Computed values

Task: estimate the r2SCAN+rVV10 result for Zn<sub>2</sub>SrBr<sub>6</sub> (C2/c).
Answer: d<sub>NN</sub>(Zn–Br) 2.37 Å and d<sub>NN</sub>(Sr–Br) 2.96 Å

Q: What does r²SCAN give for Sr8RhPdAu2 (P2/m, #10)?
A: The Fermi-level density of states g(E<sub>F</sub>) in the presence of SOC is 0.65 per eV per atom.

Task: estimate the r2SCAN+rVV10 with HSE06 band edges result for cubic YPd<sub>3</sub> (111) on hexagonal WS<sub>2</sub> (0001) (remark: this method failed a lab check: a barrier's change between two metals on one substrate).
Answer: Schottky barrier Φ<sub>n</sub> 0.53 eV and Schottky barrier Φ<sub>p</sub> 0.98 eV

Task: estimate the the study of a defect in HSE06 (on r2SCAN's structures) result for F on O's site in Y2VO4(AsO4) (I-4m2).
Answer: E<sub>C</sub> − E<sub>D</sub> of the dopant (HSE06) 1.99 eV and distance of the deepest charge transition level from the closer band edge, calculated with HSE06 1.99 eV

Q: What does r2SCAN, at 300 K with vibrations give for Ga3Si6P3N16 (P1)?
A: The V(300 K) from r2SCAN with phonon contributions is 10.81 Å³ per atom.

Q: What does r²SCAN give for Si (111) contacted by ReSi?
A: The specific interface energy γ<sub>i</sub> is 0.81 J/m².

Task: estimate the r2SCAN+rVV10 result for tetragonal KInTe<sub>2</sub> (110)/trigonal Mg<sub>3</sub>Nb<sub>6</sub>O<sub>11</sub> (10-10).
Answer: work of separation 0.55 J/m², shortest interatomic distance across the interface 2.55 Å and dipole potential step across the interface -1.34 eV

Q: What does r2SCAN+U and HSE06 give for MoCaSbO<sub>6</sub> (C2/c)?
A: The ε(0) is 15.

Q: What does r²SCAN give for LiCa2CoH6 (Fm-3m)?
A: The E_above_hull is 0.0 meV/atom, the cohesive energy is 3.01 eV atom⁻¹ and the theoretical density is 2.76 g cm⁻³.

Task: estimate the r2SCAN+rVV10 result for ScCu<sub>3</sub>Te<sub>4</sub> (P-43m).
Answer: ε<sub>2</sub>^inter(3 eV) 10 and ε<sub>2</sub>^inter(5 eV) 5.9

Q: What does BEEF-vdW give for Ti3Co5 (Cmmm)?
A: The magnetization M is 0.1 μB per atom.

Task: estimate the HSE06+D3 result for CuAsTeSe (Pnma).
Answer: magnetization M 0.0 μB per atom

Task: estimate the r²SCAN result for In<sub>8</sub>Ag<sub>2</sub>As<sub>7</sub>Te<sub>3</sub> (C2).
Answer: magnetization M 0.0 μB per atom

Q: What does r2SCAN with HSE06 band edges give for substitutional Mg on the In site in W<sub>2</sub>InAgO<sub>8</sub> (P2/c) (remark: further charges may be stable)?
A: The E<sub>ZPL</sub> (electron capture, initial charge 0) is 2.85 eV, the lattice reorganization energy λ (e⁻ capture, initial q = 0) is 0.59 eV, the average phonon energy for electron capture in charge state 0 is 64 meV, the lower limit of the Huang-Rhys parameter for electron capture at q = 0 is 9.2, the classical electron capture barrier for charge state 0 is 2.17 eV and the peak emission energy E<sub>em</sub> for electron capture at charge 0 (if radiative) is 2.26 eV.

Task: estimate the HSE result for Ti2WCu (P4/mmm).
Answer: formation energy 0.0 eV atom⁻¹

Q: What does r2SCAN+U give for Sr2Ca6Mn8O21 (P1)?
A: The theoretical total gap width in the non-metallic spin channel is 2.68 eV.